Within r²SCAN, orthorhombic Y-Sc-Cu compound Y3Sc2Cu3 (space group Immm, #71) is found to have a Sc-site Vzz of 3.34 ×10²¹ V/m², a quadrupole asymmetry parameter for scandium of 0.28, an absolute value of the nuclear quadrupole coupling constant of scandium of 17.8 MHz and a highest ν_NQR(Sc) of 3.78 MHz. Within r²SCAN, tetragonal Ni-Ir-Cu compound NiIr2Cu (space group P4mm, #99) is found to have a reflectance at 450 nm of 66 %, a reflectance at 550 nm of 73 %, a reflectance at 633 nm of 74 % and a reflectance at 650 nm of 74 %.